Computed values

Task: estimate the PBEsol result for rhombohedral ordered Ge0.625Si0.375 (No. 160).
Answer: unit cell volume (hexagonal axes, 24 atoms) 519.0 Å³ and volume per atom 21.62 Å³

Task: estimate the r2SCAN result for hexagonal GaFe (No. 191).
Answer: volume of the unit cell (6 atoms) 89.58 Å³ and volume per atom 14.93 Å³

Task: estimate the r2SCAN result for LiAc(SO4)2 (P-3m1).
Answer: volume of the unit cell (Z = 1) 160.9 Å³ and volume per atom 13.41 Å³

Q: What does PET-OMat-S (machine-learned potential) give for TiW2 (Fmmm)?
A: The conventional cell volume is 194.5 Å³ and the number of atoms in the cell is 12.

Q: What does PBEsol give for triclinic SnGe2C3Si2 (No. 1)?
A: The cell volume is 114.3 Å³, the number of atoms in the cell is 8 and the volume per atom is 14.29 Å³.

Task: estimate the r2SCAN result for rhombohedral Y3SbO6 (No. 146).
Answer: cell volume (hexagonal axes, Z = 6) 924.0 Å³

Q: What does BEEF-vdW give for Pt5CuP (P4/mmm)?
A: The volume of the unit cell is 108.0 Å³ and the number of formula units Z is 1.

Task: estimate the r²SCAN+D3(BJ) result for Zr3S5Te (R3).
Answer: unit cell volume (hexagonal axes, Z = 3) 665.4 Å³

Q: What does MS-PBEl give for tetragonal NbTlAg2O4 (No. 121)?
A: The unit cell volume (16 atoms) is 280.2 Å³.

Task: estimate the PBE result for rhombohedral SnLi2TeO6 (No. 146).
Answer: cell volume V (hexagonal axes) 322.8 Å³ and number of formula units Z 3

Task: estimate the r2SCAN result for trigonal Ca2H3I (No. 164).
Answer: cell volume 100.3 Å³, number of atoms in the cell 6 and volume per atom 16.71 Å³

Q: What does r2SCAN give for Th4BS3 (Cmmm)?
A: The unit cell volume (Z = 2) is 375.0 Å³.

Task: estimate the r2SCAN result for Sr4AlIn3 (Pm).
Answer: unit cell volume 289.6 Å³ and number of atoms in the cell 8

Task: estimate the r²SCAN+rVV10 result for PtSeI (P42/mmc).
Answer: cell volume (12 atoms) 318.6 Å³

Q: What does r²SCAN+rVV10 give for hexagonal NiV2Sb2 (No. 187)?
A: The volume of the unit cell is 88.20 Å³ and the number of atoms in the cell is 5.

Q: What does PBE+U give for cubic Pd4Eu3Ge4 (No. 217)?
A: The conventional cell volume (Z = 2) is 487.5 Å³ and the volume per atom is 22.16 Å³.